Compound & Symmetry & Method & Result \\
\hline
Pd3Mo & R-3m, rhombohedral & DFT (r2SCAN) & shear modulus 54 GPa; Young's modulus 150 GPa \\
Sc2BaO4 & Pnma, orthorhombic & DFT (r2SCAN) & shear modulus 77.4 GPa; Young's modulus 197 GPa; Poisson ratio 0.28; density 5.17 g/cm³; hydrostatic bulk modulus 146 GPa; universal anisotropy index 0.16 \\
Al2Au2Y & P4/nmm, tetragonal & DFT (r2SCAN) & shear modulus 40.2 GPa; Young's modulus 108 GPa; Poisson ratio 0.34; density 9.16 g/cm³; hydrostatic bulk modulus 113 GPa; universal anisotropy index 0.17 \\
TiTe3 & P21/m, monoclinic & r2SCAN+rVV10 & shear modulus 16.4 GPa; Young's modulus 42.6 GPa; Poisson ratio 0.30; density 6.56 g/cm³; hydrostatic bulk modulus 33.2 GPa; universal anisotropy index 3.7 \\
Os6Pb4O19 & I23, cubic & DFT (r2SCAN) & shear modulus 51.0 GPa; Young's modulus 136 GPa; Poisson ratio 0.33; density 9.66 g/cm³; hydrostatic bulk modulus 133 GPa; universal anisotropy index 1.1 \\
Ti3SiC & Pnma, orthorhombic & DFT (r2SCAN) & shear modulus 119 GPa; Young's modulus 289 GPa; Poisson ratio 0.21; density 4.54 g/cm³; hydrostatic bulk modulus 169 GPa; universal anisotropy index 0.40 \\
ZnHgSe2 & Cm, monoclinic & r2SCAN+rVV10 & shear modulus 19.7 GPa; Young's modulus 53.1 GPa; Poisson ratio 0.35; density 6.92 g/cm³; hydrostatic bulk modulus 59.8 GPa; universal anisotropy index 1.0 \\
Mg2P2Se6 & R-3 & r2SCAN+rVV10 & shear modulus 18 GPa; Young's modulus 45 GPa \\